DFT results

- paraelectric LiNbO3 (R-3c): the Bethe-Salpeter equation (on r2SCAN's bands, from G0W0's gap) calculated photon energy of the first bright exciton (counted from G0W0's gap) 3.98 eV
- Ba4YBi2NbO12 (P2/m), gap: G0W0: the Bethe-Salpeter equation (on r2SCAN's bands, from G0W0's gap) calculated photon energy of the first bright exciton (counted from G0W0's gap) 2.47 eV